Simulation summary

## Hf3Ni2IrGa3 [P-62m]
DFT-r2SCAN results
magnitude of the Ni quadrupole coupling constant: 23.1 MHz
highest NQR transition frequency for Ni: 11.5 MHz
principal component of the electric field gradient at the gallium site: 3.67 ×10²¹ V/m²
(V$_{xx}$ − V$_{yy}$)/V$_{zz}$ at the Ga site: 0.22
magnitude of the Ga quadrupole coupling constant: 15.2 MHz
highest NQR transition frequency for Ga: 7.64 MHz

## TiPd3Al2 [P4/mmm]
DFT-r2SCAN results
magnitude of the Al quadrupole coupling constant: 0.462 MHz
highest NQR transition frequency for Al: 0.139 MHz

## Zr$_{6}$Co$_{2}$N (zirconium cobalt nitride) [P2$_{1}$/c]
DFT-r2SCAN results
magnitude of the N quadrupole coupling constant: 0.422 MHz
highest NQR transition frequency for N: 0.372 MHz

## SrBaOTe [Cmcm]
r2SCAN+rVV10 results
magnitude of the Sr quadrupole coupling constant: 138 MHz
highest NQR transition frequency for Sr: 23.0 MHz
principal component of the electric field gradient at the oxygen site: -0.74 ×10²¹ V/m²
(V$_{xx}$ − V$_{yy}$)/V$_{zz}$ at the O site: 0.53
magnitude of the O quadrupole coupling constant: 0.457 MHz
highest NQR transition frequency for O: 0.131 MHz

## Ga$_{2}$CoGeO$_{6}$ [C2/c]
r2SCAN+U results
magnitude of the Ga quadrupole coupling constant: 22.8 MHz
highest NQR transition frequency for Ga: 12.3 MHz
principal component of the electric field gradient at the germanium site: -7.32 ×10²¹ V/m²
(V$_{xx}$ − V$_{yy}$)/V$_{zz}$ at the Ge site: 0.09
magnitude of the Ge quadrupole coupling constant: 34.7 MHz
highest NQR transition frequency for Ge: 5.78 MHz

## MgMnTe$_{2}$ (magnesium manganese telluride) [P$\bar{4}$m2]
r2SCAN+rVV10 results
magnitude of the Mn quadrupole coupling constant: 2.44 MHz
highest NQR transition frequency for Mn: 0.731 MHz
principal component of the electric field gradient at the tellurium site: -2.38 ×10²¹ V/m²
(V$_{xx}$ − V$_{yy}$)/V$_{zz}$ at the Te site: 0.97

## La-Pt-Al compound LaPtAl [P$\bar{6}$2m]
DFT-r2SCAN results
magnitude of the Al quadrupole coupling constant: 5.71 MHz
highest NQR transition frequency for Al: 1.59 MHz

## Sr-Ag-In compound Sr$_{2}$Ag$_{7}$In [P$\bar{4}$m2]
DFT-r2SCAN results
magnitude of the In quadrupole coupling constant: 148 MHz
highest NQR transition frequency for In: 24.7 MHz

## SrTaGe3 [P63/mmc]
DFT-r2SCAN results
magnitude of the Ta quadrupole coupling constant: 1384 MHz
highest NQR transition frequency for Ta: 297 MHz
principal component of the electric field gradient at the germanium site: 4.78 ×10²¹ V/m²
(V$_{xx}$ − V$_{yy}$)/V$_{zz}$ at the Ge site: 0.67
magnitude of the Ge quadrupole coupling constant: 22.6 MHz
highest NQR transition frequency for Ge: 3.63 MHz

## Pd4CuIn [C2/m]
DFT-r2SCAN results
magnitude of the In quadrupole coupling constant: 76.1 MHz
highest NQR transition frequency for In: 11.7 MHz

## TlAgThBr6 [P-31c]
r2SCAN+rVV10 results
magnitude of the Th quadrupole coupling constant: 395 MHz
highest NQR transition frequency for Th: 119 MHz
principal component of the electric field gradient at the bromine site: -8.51 ×10²¹ V/m²
(V$_{xx}$ − V$_{yy}$)/V$_{zz}$ at the Br site: 0.45
magnitude of the Br quadrupole coupling constant: 63.5 MHz
highest NQR transition frequency for Br: 32.8 MHz

## Sc8Ru2Pd [Imm2]
DFT-r2SCAN results
magnitude of the Pd quadrupole coupling constant: 102 MHz
highest NQR transition frequency for Pd: 28.8 MHz

## Ag2NiScF7 [Imm2]
r2SCAN+U results
magnitude of the Sc quadrupole coupling constant: 11.5 MHz
highest NQR transition frequency for Sc: 2.42 MHz

## V-Pd-Ga compound VPdGa$_{2}$ [P4/mmm]
DFT-r2SCAN results
magnitude of the Pd quadrupole coupling constant: 111 MHz
highest NQR transition frequency for Pd: 33.2 MHz
principal component of the electric field gradient at the gallium site: -5.04 ×10²¹ V/m²
(V$_{xx}$ − V$_{yy}$)/V$_{zz}$ at the Ga site: 0.00
magnitude of the Ga quadrupole coupling constant: 20.8 MHz
highest NQR transition frequency for Ga: 10.4 MHz

## In$_{2}$Ga$_{2}$Ge (indium gallium germanide) [P4/mbm]
DFT-r2SCAN results
magnitude of the Ga quadrupole coupling constant: 15.6 MHz
highest NQR transition frequency for Ga: 8.48 MHz
principal component of the electric field gradient at the germanium site: 6.26 ×10²¹ V/m²
(V$_{xx}$ − V$_{yy}$)/V$_{zz}$ at the Ge site: 0.00
magnitude of the Ge quadrupole coupling constant: 29.7 MHz
highest NQR transition frequency for Ge: 4.94 MHz

## ThCr2Si2-type Pd$_{2}$LaAs$_{2}$
DFT-r2SCAN results
magnitude of the As quadrupole coupling constant: 122 MHz
highest NQR transition frequency for As: 60.9 MHz

## CaMgRh [Imma]
DFT-r2SCAN results
magnitude of the Mg quadrupole coupling constant: 12.4 MHz
highest NQR transition frequency for Mg: 3.41 MHz
principal component of the electric field gradient at the rhodium site: -11.2 ×10²¹ V/m²
(V$_{xx}$ − V$_{yy}$)/V$_{zz}$ at the Rh site: 0.74

## Sc3RuGa2 [P4/mmm]
DFT-r2SCAN results
magnitude of the Ga quadrupole coupling constant: 6.81 MHz
highest NQR transition frequency for Ga: 3.40 MHz

## BaNiBiAs [P4/nmm]
r2SCAN+rVV10 results
magnitude of the Ni quadrupole coupling constant: 2.69 MHz
highest NQR transition frequency for Ni: 1.34 MHz
principal component of the electric field gradient at the bismuth site: -90.1 ×10²¹ V/m²
(V$_{xx}$ − V$_{yy}$)/V$_{zz}$ at the Bi site: 0.00
magnitude of the Bi quadrupole coupling constant: 920 MHz
highest NQR transition frequency for Bi: 153 MHz

## Mg$_{2}$AuGe (magnesium gold germanide) [P4/mmm]
DFT-r2SCAN results
magnitude of the Ge quadrupole coupling constant: 19.4 MHz
highest NQR transition frequency for Ge: 3.23 MHz

## Ba$_{3}$Sb$_{2}$ (barium antimonide) [R$\bar{3}$c]
r2SCAN+rVV10 results
magnitude of the Sb quadrupole coupling constant: 25.3 MHz
highest NQR transition frequency for Sb: 7.58 MHz

## ordered Sr$_{0.5}$Ca$_{0.5}$MgAg$_{2}$ [R$\bar{3}$m]
DFT-r2SCAN results
magnitude of the Ca quadrupole coupling constant: 1.57 MHz
highest NQR transition frequency for Ca: 0.337 MHz
principal component of the electric field gradient at the magnesium site: 2.14 ×10²¹ V/m²
(V$_{xx}$ − V$_{yy}$)/V$_{zz}$ at the Mg site: 0.00
magnitude of the Mg quadrupole coupling constant: 10.3 MHz
highest NQR transition frequency for Mg: 3.09 MHz

## La$_{2}$CuHfS$_{5}$ (lanthanum copper hafnium sulfide) [Cmc2$_{1}$]
DFT-r2SCAN results
magnitude of the Hf quadrupole coupling constant: 930 MHz
highest NQR transition frequency for Hf: 199 MHz

## GdZnAsO [P4/nmm]
DFT-r2SCAN results
magnitude of the Zn quadrupole coupling constant: 2.53 MHz
highest NQR transition frequency for Zn: 0.759 MHz
principal component of the electric field gradient at the arsenic site: 1.45 ×10²¹ V/m²
(V$_{xx}$ − V$_{yy}$)/V$_{zz}$ at the As site: 0.00
magnitude of the As quadrupole coupling constant: 10.9 MHz
highest NQR transition frequency for As: 5.45 MHz